Calculated properties

We ran r2SCAN+rVV10 on Pd2S3 (Cmcm) and found that its distance to the convex hull is 74 meV per atom, its energy of cohesion is 3.94 eV atom⁻¹ and its mass density is 5.14 g cm⁻³.